Calculated properties

Y4Zn3Sn (R-3m) by r²SCAN+rVV10 → unit cell volume (hexagonal axes, 24 atoms) 560.3 Å³